First-principles data

At the r2SCAN+rVV10 level, Cs<sub>2</sub>HgSe<sub>2</sub> [Pbam] shows a main component V<sub>zz</sub> of the EFG tensor at Cs of 7.69 ×10²¹ V/m², an EFG asymmetry (Cs) of 0.37, a Cs quadrupolar coupling magnitude of 0.638 MHz, a maximum cesium nuclear quadrupole resonance (NQR) frequency of 0.135 MHz, a main component V<sub>zz</sub> of the EFG tensor at Se of 36.1 ×10²¹ V/m² and an EFG asymmetry (Se) of 0.01.

At the r2SCAN + spin-orbit coupling level, electrons in Bi2Sn2Se5 [P-3m1] (remark: The undoped crystal's own electrons and holes change the coefficient by 10 μV/K or more up to 10¹⁹ per cm³ at 300 K, up to 10²⁰ at 600 K and up to 10²⁰ at 900 K, and the second set's often at heavier doping and lower temperature too. Those values, of which some even have their sign reversed, hang on the gap, and on giving electrons and holes the same relaxation time. r2SCAN usually makes a gap too narrow. HSE06 gives these bands a gap of 0.14 eV) shows a Seebeck coefficient S at T = 900 K and doping concentration 1e+18 cm⁻³ of 88 μV K⁻¹, a Seebeck coefficient S at T = 900 K and doping concentration 1e+19 cm⁻³ of 77 μV K⁻¹ and a Seebeck coefficient S at T = 900 K and doping concentration 1e+20 cm⁻³ of -29 μV K⁻¹.

According to r2SCAN+rVV10, ordered Ba<sub>0.5</sub>Ca<sub>0.5</sub>Se [R3m] has an electron effective mass in the ab plane of 0.56 m_e and a c-axis electron effective mass of 0.68 m_e.

According to MACE-MPA-0 (machine-learned potential), Ta<sub>2</sub>MnPd<sub>9</sub> [I4/mmm] (+2.4% strain along [100], no Poisson relaxation) (remark: not the ground state) has an elastic strain energy of 8.579 meV/atom and a uniaxial stress (+ tensile, − compressive) of 7.037 GPa.

According to HSE06, a Ga dopant on a Mg site (Ga<sub>Mg</sub>) in rock-salt MgO has a M<sub>tot</sub> (q = +1) of 0 μ_B and a M<sub>tot</sub> (q = -1) of 0 μ_B.

At the r²SCAN level, Ba2Ir3O8 [C2/m] shows a m*<sub>h</sub>,b of 1.4 m_e, a hole effective mass at 2° from the c axis of 5.4 m_e and an effective mass of holes at 2° to the bc-plane normal of 17 m_e.

At the HSE06 level, CuSbF<sub>7</sub> [Imma] shows a clamped-ion dielectric permittivity ε(∞) of 1.97, an optical refractive index of 1.40, a linear birefringence of 0.045, a normal-incidence reflectance below the band gap of 0.028 and an electronic polarizability volume of 8.23 Å³ per formula unit.

According to r²SCAN, MgCd<sub>3</sub>S<sub>2</sub>TeSe [Pm] has a density of 4.697 g/cm³, a mean NN distance of 2.564 angstrom, a length of lattice vector a of 7.005 angstrom, a lattice constant b of 4.299 angstrom, a unit cell dimension c of 7.422 angstrom and a β (conventional cell) of 90.13 deg.

According to r²SCAN, Mg<sub>2</sub>IrZn<sub>2</sub> [C2/c] has a Zn quadrupolar coupling magnitude of 19.3 MHz and a maximum zinc nuclear quadrupole resonance (NQR) frequency of 5.30 MHz.

According to r2SCAN+rVV10 with HSE06 band edges, monolayer α-In2Se3 (octahedral In down) on TaN(110) (remark: the sheet didn't stay whole; this method failed a lab check: a barrier's change between two contacts, against spectra) has a barrier height Φ<sub>Bn</sub> of -0.039 eV and a barrier height Φ<sub>Bp</sub> of 1.577 eV.

At the r2SCAN+rVV10 level, C<sub>2</sub>H<sub>4</sub>O<sub>2</sub>N<sub>2</sub> [P2<sub>1</sub>/c] shows a vibrational free energy at 50 K of 203 meV/atom, a vibrational free energy at 100 K of 202 meV/atom, a vibrational free energy at 200 K of 196 meV/atom, a vibrational free energy at 298 K of 186 meV/atom, a vibrational free energy at 600 K of 136 meV/atom and a vibrational free energy at 1000 K of 32 meV/atom.

According to r2SCAN+rVV10, NiBi<sub>3</sub> [P2<sub>1</sub>/m] has a Ni 3d electron count per atom (filled states) of 8.9, a centroid of the occupied Ni 3d PDOS (E<sub>F</sub> = 0) of -1.93 eV, a Bi 6s electron count per atom (filled states) of 1.9, a centroid of the occupied Bi 6s PDOS (E<sub>F</sub> = 0) of -10.93 eV, a Bi 6p electron count per atom (filled states) of 3.1 and a centroid of the occupied Bi 6p PDOS (E<sub>F</sub> = 0) of -2.99 eV.

At the r2SCAN with HSE06 band edges level, C on N's site in Zn2GeSiN4 [I-4] (in equilibrium with the phases into which the crystal would decompose) shows a defect formation enthalpy with the Fermi energy at midgap of 2.70 eV.

At the HSE06 + spin-orbit coupling level, the Al<sub>0.4375</sub>Ga<sub>0.5625</sub>As/Al<sub>0.625</sub>Ga<sub>0.375</sub>As heterojunction on GaAs(001) shows a conduction band offset (Al<sub>0.625</sub>Ga<sub>0.375</sub>As relative to Al<sub>0.4375</sub>Ga<sub>0.5625</sub>As) of -0.071 eV, a valence band offset (Al<sub>0.4375</sub>Ga<sub>0.5625</sub>As relative to Al<sub>0.625</sub>Ga<sub>0.375</sub>As) of 0.110 eV, a theoretical energy gap of Al<sub>0.4375</sub>Ga<sub>0.5625</sub>As of 1.916 eV and a theoretical energy gap of Al<sub>0.625</sub>Ga<sub>0.375</sub>As of 1.955 eV.

According to HSE06, Er<sub>3</sub>ScS<sub>6</sub> [P2<sub>1</sub>/m] (remark: 4f levels left out) has a theoretical bandgap of 1.77 eV.

At the r2SCAN+U+rVV10 level, Mo<sub>3</sub>SeCl<sub>7</sub> [P3m1] shows a Mo 4d electron count per atom (filled states) of 4.6, a centre of gravity of the occupied Mo 4d states with respect to the top of the valence band of -2.86 eV, a Se 4p electron count per atom (filled states) of 4.4, a centre of gravity of the occupied Se 4p states with respect to the top of the valence band of -1.71 eV, a Cl 3p electron count per atom (filled states) of 5.4 and a centre of gravity of the occupied Cl 3p states with respect to the top of the valence band of -3.12 eV.

According to HSE06, Bi<sub>2</sub>Sb<sub>2</sub>TeSe<sub>5</sub> [P2<sub>1</sub>/m] has a theoretical minimum direct energy gap of 1.07 eV.

At the HSE06+D3(BJ) level, LaYLuF<sub>3</sub>Br<sub>6</sub> [Cm] shows a theoretical bandgap of 4.74 eV.

At the GGA-PBEsol level, Co<sub>2</sub>RuNi<sub>2</sub>Al<sub>5</sub> [P4mm] (ε_[001] = -1.5%, uniaxial) shows a D(E) averaged from about 0.2 eV below to about 0.2 eV above E<sub>F</sub> of 0.431 states/eV per atom, a degree of spin polarisation around E<sub>F</sub> of 1.22 %, a largest on-site spin moment of 0.287 μ_B, an elastic strain energy of 2.147 meV/atom and a uniaxial stress (+ tensile, − compressive) of -4.027 GPa.

According to LDA, C<sub>2</sub>H<sub>2</sub>N<sub>6</sub>O<sub>4</sub> [P2<sub>1</sub>/c] (at 6 gigapascals) (remark: doubtful) has an electron effective mass of 4.52 m_e.

At the AM05 level, Ta4WMoAg2 [Amm2] (on the lattice of Ta4WMoRu2) shows a D(E) averaged from about 0.2 eV below to about 0.2 eV above E<sub>F</sub> of 0.758 states/eV per atom.

At the GGA-PBEsol level, CsAuZnTe<sub>2</sub> [Cmme] shows a bulk elastic modulus of 19 GPa.

At the r²SCAN level, Zr<sub>6</sub>NiSn<sub>2</sub> [P-62m] shows a main component V<sub>zz</sub> of the EFG tensor at Ni of 8.64 ×10²¹ V/m², an EFG asymmetry (Ni) of 0.00, a Ni quadrupolar coupling magnitude of 33.8 MHz, a maximum nickel nuclear quadrupole resonance (NQR) frequency of 16.9 MHz, a main component V<sub>zz</sub> of the EFG tensor at Sn of 13.7 ×10²¹ V/m² and an EFG asymmetry (Sn) of 0.00.

At the r²SCAN level, a Pb<sub>3</sub>ZrTi<sub>2</sub>O<sub>9</sub>(1 0 0) slab [Pmm2] (terminated by ZrTi<sub>2</sub>O<sub>6</sub> over Pb<sub>3</sub>O<sub>3</sub>, from the bulk band edges) shows a surface electron affinity (EA) of 2.89 eV.